Simulation summary

With HSE06, we obtain for Lu₃Cu₃SeS₅ (P31m) (+3% [11̄00]/[112̄0] shear strain) a calculated smallest direct gap of 2.956 eV, a hole mass (harmonic mean over directions) of 0.617 m_e, an energy relative to the unstrained cell of 2.531 meV/atom and a shear stress of 1.325 GPa.
With r²SCAN+U, we obtain for CoMn₂SiO₄ (Cm) (at 600 kelvin) a frequency below which heat is carried in 100 nm grains (50%) of 62 cm-1 and a frequency below which heat is carried in 100 nm grains (90%) of 184 cm-1.
Calculations on Y3Ni6Al2 (Im-3m) with r²SCAN yield a unscreened plasma energy of free electrons of 2.30 eV, a lowest plasmon of 14.00 eV, a plasmonic quality −ε1/ε2 at 633 nm of 0.50, a sunlight absorbed by an opaque piece of 39 %, a daylight through a 10 nm film of 23 % and a mean interband ε2 from 800 to 2500 nm of 44.
Calculations on Li3AgCl4 (R3m) (+2% biaxial strain in the (0001) plane) with DD-PBE0 yield a calculated band gap of 6.1 eV.
Calculations on PdPtTe₄ (P2/m) with r²SCAN+rVV10 yield a plasma frequency of 4.41 eV, a rms Fermi velocity of 6.28 ×10⁵ m/s, a resistivity times mean free path of 17.5 ×10⁻¹⁶ Ω m², a lowest plasma frequency of 4.11 eV, a highest plasma frequency of 4.65 eV and a resistivity times mean free path along best axis of 16.6 ×10⁻¹⁶ Ω m².
Calculations on Ga₆Sb₃Se₂S (C2/m) with HISS (remark: doubtful: the cell and its end members may not have kept one structure) yield an energy of mixing from Ga2SbSe and Ga2SbS in the R-3m structure of 1.027 meV/atom.
With r²SCAN, we obtain for the (1̄13) facet of Ca₄GeN₄ (P1̄) (top layer CaN, then Ca₃GeN₃) a filled surface states above valence top of 0.51 eV, an empty surface states below conduction bottom of 0.60 eV and a tensile surface stress averaged over directions of 1.3 N/m.
With r²SCAN, we obtain for Fe₂RhPt₃ (Cmmm) an interband ε2 (3 eV) of 18 and an interband ε2 (5 eV) of 6.2.